Simulation summary

Within GGA-PBE, Si2AsP3O14 in P1, #1 is found to have a unit-cell volume of 201.8 Å³, a number of atoms in the cell of 20 and a volume per atom of 10.09 Å³.
Cu2HgGeSe2Te2 in Fmm2, #42 was studied in PET-MAD-S 1.6 (machine-learned potential), where its volume of the unit cell (32 atoms) equals 831.4 Å³.
ZrMo2 Laves phase was studied in GGA-PBE, where its volume of the conventional unit cell equals 440.4 Å³ and its number of atoms in the cell equals 24.
Within r²SCAN+rVV10, PbS in I4/mmm, #139 is found to have a cell volume V of 105.1 Å³, a number of formula units Z of 2 and a volume per atom of 26.28 Å³.
Ba2CaMg3Sn4 in P-4m2, #115 was studied in r²SCAN, where its unit-cell volume equals 310.0 Å³ and its number of atoms in the cell equals 10.
Within r²SCAN, Ni4Pt7 in P-1 is found to have a unit cell volume of 153.0 Å³ and a number of atoms in the cell of 11.
Within GGA-PBE, β-AgLi in Pm-3m, #221 is found to have a unit cell volume (Z = 1) of 32.20 Å³.
Cu3Au-type MnPt3 was studied in PW91, where its volume of the conventional unit cell equals 60.93 Å³ and its number of atoms in the cell equals 4.
Within r²SCAN, MgOsO4 in Cmmm, #65 is found to have a volume of the conventional unit cell of 130.0 Å³, a number of atoms in the cell of 12 and a volume per atom of 10.83 Å³.
NaN3 in I4/mcm, #140 was studied in vdW-DF-cx, where its unit cell volume (Z = 4) equals 205.4 Å³.
CeCoGa in C2/m, #12 was studied in r²SCAN, where its unit cell volume equals 217.6 Å³ and its number of atoms in the cell equals 12.
Within HSE, PdAuF5 in P-1, #2 is found to have a unit cell volume (7 atoms) of 113.4 Å³.
Ca3WO6 in R-3 was studied in r²SCAN, where its cell volume (hexagonal axes) equals 831.6 Å³ and its number of formula units Z equals 6.
SiOSe in Cmc21 was studied in r²SCAN+rVV10, where its unit cell volume (Z = 4) equals 242.2 Å³ and its volume per atom equals 20.18 Å³.
Within MACE-MPA-0+D3(BJ) (machine-learned potential), GeS2 in P42/nmc, #137 is found to have a volume of the conventional unit cell (Z = 2) of 131.9 Å³.
Ti6Al2P in P-62m, #189 was studied in PET-OMat-S (machine-learned potential), where its unit cell volume (9 atoms) equals 147.2 Å³.
Within r²SCAN, InGa2Al2P5 in C2221, #20 is found to have a volume of the conventional unit cell of 853.9 Å³, a number of formula units Z of 4 and a volume per atom of 21.35 Å³.
orthorhombic CsSnBr3 in Pnma, #62 was studied in HSE06+D3, where its volume of the unit cell (Z = 4) equals 749.8 Å³.
ScNbSi in P4/nmm, #129 was studied in GGA-PBEsol, where its cell volume (6 atoms) equals 108.2 Å³ and its volume per atom equals 18.04 Å³.
Within r²SCAN, La2Ir3AlSi4 in P-4m2, #115 is found to have a unit-cell volume (Z = 1) of 179.9 Å³.
Within r²SCAN, LaRh2In2B in P4/mmm is found to have a unit-cell volume (6 atoms) of 113.6 Å³.
Within r²SCAN, La2MoO6 in R-3, #148 is found to have a unit-cell volume (hexagonal axes, 27 atoms) of 383.4 Å³.
Within r²SCAN, Sc2SnS4 in P2/m, #10 is found to have a volume of the unit cell (Z = 1) of 161.5 Å³.
MgAg2F8 in I422, #97 was studied in r²SCAN, where its cell volume equals 280.1 Å³, its number of formula units Z equals 2 and its volume per atom equals 12.73 Å³.